Computed values

GeRu2O7 [Pnna] | r²SCAN+rVV10 | magnetic moment 0.00 μB per formula unit
Ti3AlP4 [P3m1, No. 156] | r²SCAN+rVV10 | magnetic moment 0.00 μB per formula unit
NaCuS [P63/mmc, No. 194] | r²SCAN | magnetic moment 0.00 μB per formula unit
Mn2FeRuN4 [P1, No. 1] | r²SCAN | magnetic moment 0.00 μB per formula unit
CsCl-type MnRh | r²SCAN (remark: other calculations of this phase find no net moment) | magnetic moment 4.18 μB per formula unit
Co4N [Pm-3m, No. 221] | SCAN | magnetic moment 6.62 μB per formula unit
RbNdTe2 [R-3m] | WC (remark: other calculations of this phase find no net moment) | magnetic moment 3.0 μB per formula unit
SnTa2O6 [Pc, No. 7] | r²SCAN | magnetic moment 0.00 μB per formula unit
CoZr4(AsO4)6 [Pc, No. 7] | r²SCAN+U (remark: the magnetic order is undecided) | magnetic moment 3.00 μB per formula unit
HfIr3H [P4/mmm] | r²SCAN | magnetic moment 0.00 μB per formula unit
FeBiI [Pmn21, No. 31] | PBE (remark: another spin order may be lower) | magnetic moment 1.73 μB per formula unit
RbScF4 [P4/mmm, No. 123] | r²SCAN+rVV10 | magnetic moment 0.00 μB per formula unit
Ni3Sn8 [P4/mmm, No. 123] | r²SCAN | magnetic moment 0.00 μB per formula unit
K2TiNiAs2 [P-4m2] | r²SCAN+rVV10 | magnetic moment 0.00 μB per formula unit
β-NaVO3 | r²SCAN | magnetic moment 0.00 μB per formula unit
Cs2Al2O(AsO4)2 [P-1] | r²SCAN | magnetic moment 0.00 μB per formula unit